First-principles data

Compound  Symmetry  System  Method  Remark  Result
InCuTiMg  P4mm  -  r2SCAN meta-GGA  -  resistivity times mean free path, ρλ (in the basal plane) 15.92 10⁻¹⁶ Ω m²; resistivity times mean free path, ρλ (along c) 13.87 10⁻¹⁶ Ω m²
AgPt9Ni2  P4/mmm  -  r2SCAN meta-GGA  -  largest spin moment within a sphere 1.08 μB
MgTi2Pt4Zn  R-3m  -  r2SCAN+SOC  -  density of states within about 0.2 eV of the Fermi level 0.643 states/eV per atom
PZT 60/40  Cmm2  electrons in the conduction band  r2SCAN + SOC  -  Seebeck coefficient at 900 K (doping 1e+18 per cm³) -697 μV/K; Seebeck coefficient at 900 K (doping 1e+19 per cm³) -499 μV/K; Seebeck coefficient at 900 K (doping 1e+20 per cm³) -302 μV/K; Seebeck coefficient at 900 K (doping 1e+21 per cm³) -112 μV/K
Na2Se2O7  P-1  -  r2SCAN meta-GGA  -  energy above hull 0.0 meV/atom; cohesive energy 3.62 eV/atom; density 3.41 g/cm³
Cu4BaSeS2  P4/mmm  -  r2SCAN shifted to the HSE06 gap  -  refractive index at 589 nm (across c) 3.29; refractive index at 589 nm (along c) 3.86
CoCa4O6  R-3c  -  r2SCAN+U shifted to the HSE06 gap  -  refractive index at 589 nm (across c) 2.25; refractive index at 589 nm (along c) 2.27
PtO2F  C2221  -  GGA-PBEsol  -  formation energy -0.35 eV/atom
V3Ti2C5  R-3m  spin-orbit: if heavy  r2SCAN with the coupling to phonons  -  Sommerfeld coefficient γ in r2SCAN, with any correction for spin-orbit coupling 19.95 mJ/(mol K²)
zinc-blende ZnSe  F-43m  nearest-neighbor Li(Zn)–V(Se) pair  HSE06 hybrid DFT  -  binding energy (positive if they attract) (Li_Zn(-1) + v_Se(+2) → Li_Zn–v_Se(+1)) 0.99 eV; binding energy (positive if they attract) (Li_Zn(-1) + v_Se(0) → Li_Zn–v_Se(-1)) 0.44 eV
film of rhombohedral GaF3(01-12) on hexagonal ZnO(10-10)  -  -  r2SCAN+rVV10  -  work of separation 0.989 J/m²; shortest distance across 1.94 Å; interface dipole 1.85 eV
SrBiCuSe3  P21/m  holes  r2SCAN + SOC  The undoped crystal's own electrons and holes change the coefficient by 10 μV/K or more up to 10¹⁸ per cm³ at 300 K, up to 10¹⁹ at 600 K and up to 10²⁰ at 900 K, and the second set's often at heavier doping and lower temperature too. Those values, of which some even have their sign reversed, hang on the gap, and on giving electrons and holes the same relaxation time. r2SCAN usually makes a gap too narrow. HSE06 gives these bands a gap of 0.93 eV  Seebeck coefficient at 300 K (doping 1e+18 per cm³) 600 μV/K; Seebeck coefficient at 300 K (doping 1e+19 per cm³) 434 μV/K; Seebeck coefficient at 300 K (doping 1e+20 per cm³) 234 μV/K; Seebeck coefficient at 300 K (doping 1e+21 per cm³) 21 μV/K
Au2Ba2Sb  C2/m  -  r2SCAN+rVV10  -  interband ε2 (3 eV) 9.4; interband ε2 (5 eV) 5.9
Pt4La2AsP3  P-4m2  -  r2SCAN meta-GGA  -  mean Bader basin volume (La) 20.1 Å³; mean Bader basin volume (Pt) 20.1 Å³; mean Bader basin volume (As) 16.2 Å³; mean Bader basin volume (P) 16.0 Å³
K2Mg3SiP4  C222  -  optB88-vdW  doubtful: it includes the strain energy of another functional's geometry  formation energy -0.65 eV/atom
Al3Cu2Ca4  C2/m  -  r2SCAN meta-GGA  -  interband ε2 (0.5 eV) 78; interband ε2 (0.75 eV) 45; interband ε2 (1 eV) 29; interband ε2 (1.25 eV) 24; interband ε2 (1.5 eV) 21; interband ε2 (2 eV) 13